compound & space group & system & method & remark & result \\
\hline
AuBr8Fe2Rb & P-1, triclinic & - & r2SCAN+U+rVV10 & - & electron effective mass at 4° from the a axis 5.1 mₑ; electron effective mass along a direction 4° from [1−1−1] 9.5 mₑ \\
Al3Pd2Sc2 & C2/m, monoclinic & - & r2SCAN & - & Sc 3d contribution to N(E_F) in states per eV per Sc atom 1.04; Pd 4d contribution to N(E_F) in states per eV per Pd atom 0.18; Al 3p contribution to N(E_F) in states per eV per Al atom 0.41 \\
In0.1875Ga0.8125As0.3125Sb0.6875/InSb0.375As0.625 interface (substrate: InAs(001)) & - & - & HSE06+SOC & a layer has next to no gap & conduction band lineup (InSb0.375As0.625 measured from In0.1875Ga0.8125As0.3125Sb0.6875) -0.395 eV; valence band lineup (In0.1875Ga0.8125As0.3125Sb0.6875 measured from InSb0.375As0.625) 0.0765 eV; calculated E_g(In0.1875Ga0.8125As0.3125Sb0.6875) 0.340 eV; calculated E_g(InSb0.375As0.625) 0.0222 eV \\
rhombohedral F3Ga & - & F self-interstitial & HSE06 & - & transition level ε(0/+) measured from the VBM 1.52 eV; transition level ε(0/+) measured down from the CBM 6.23 eV; transition level ε(−/0) measured from the VBM 3.82 eV; transition level ε(−/0) measured down from the CBM 3.93 eV \\
In0.4375Al0.4375Ga0.125P/gallium arsenide interface (substrate: GaAs(001)) & - & - & HSE06+SOC & - & valence band lineup (In0.4375Al0.4375Ga0.125P measured from GaAs) -0.721 eV; calculated E_g(In0.4375Al0.4375Ga0.125P) 2.16 eV; calculated E_g(GaAs) 1.30 eV \\
As2CoTa6 & P-62m, hexagonal & - & r2SCAN & - & CIE L* 78; a* value -1; CIELAB b* 3; C*_ab 3 \\
Si2SnTe6 & C2/c, monoclinic & - & r2SCAN+rVV10 & - & electron effective mass at 8° from the a axis 0.15 mₑ; electron effective mass at 8° from the normal to the ab plane 0.64 mₑ; electron effective mass along [010] 1.6 mₑ \\
Hg4MnTe5 & I-4, tetragonal & - & r2SCAN+rVV10 & - & energy separation to the next valence band of the same spin 0.00 eV \\